First-principles data

When Ba2HgIn (space group Fm-3m, #225) is calculated with GGA-PBEsol, the DOS within ~0.2 eV of E_F is 0.735 states/eV per atom and the average electron speed at the Fermi level is 4.947 10⁵ m/s.
We ran r2SCAN + SOC on HgGa4As4Se (space group R3m, #160) and found that its SOC-corrected r2SCAN band gap is 0.47 eV.
We ran GGA-PBEsol on a neutral missing Fe atom (V_Fe) in Y2Fe2CSi2 (space group C2/m, #12) (28-atom supercell, referenced to the pure elements) and found that its formation energy E_f is 3.25 eV.
When Ni2FeAsO6 (space group R3) (at 600 K) is calculated with r2SCAN+U, the κ_L ∥ a (within one 100 nm grain) is 4.9 W m⁻¹ K⁻¹, the intragranular κ_lat along the b axis (grain size 100 nm) is 4.9 W m⁻¹ K⁻¹ and the κ_L ∥ c (within one 100 nm grain) is 4.5 W m⁻¹ K⁻¹.
We ran r2SCAN+rVV10 on GeP (space group R3m, #160) (at a temperature of 300 K) and found that its median group velocity of heat-carrying phonons along the direction of lowest thermal conductivity is 1.4 km s⁻¹ and its median lifetime of heat-carrying phonons along the direction of lowest thermal conductivity is 160 ps.
When ScBi (space group Pm-3m, #221) is calculated with rSCAN, the volume is 25.6 Å³/atom.
We ran SevenNet-l3i5 (machine-learned potential) on Fe7SnAl4 (space group P-3m1, #164) and found that its volume is 13.0 Å³/atom.
We ran r²SCAN on interstitial Si in diamond cubic Si (space group Fd-3m) and found that its metastable (2+/1+) thermodynamic transition level above the valence band edge is 0.42 eV and its metastable (1+/0) thermodynamic transition level above the valence band edge is 0.46 eV.
When C9H7I2Mo (space group P-1, #2) is calculated with HSE, the calculated band-gap energy is 2.03 eV.
We ran PET-OMAD-S (machine-learned potential) on In3AsSb2 (space group P3m1) and found that its G_VRH is 21.31 GPa, its Young's modulus (Voigt–Reuss–Hill average) is 55.16 GPa, its c11 is 76.73 GPa, its c12 is 29.60 GPa, its c13 is 26.63 GPa and its c33 is 83.55 GPa.
We ran HSE on Ta3MoGeP3 (space group Amm2, #38) and found that its DOS within ~0.2 eV of E_F is 0.191 states/eV per atom.
We ran r²SCAN on the (041) surface of Fe5Co (space group Cmmm) and found that its workfunction is 4.06 eV.